Calculated properties

When orthorhombic BiCoSe (Pmn21) is calculated with r2SCAN, the E_f is -0.14 eV atom⁻¹.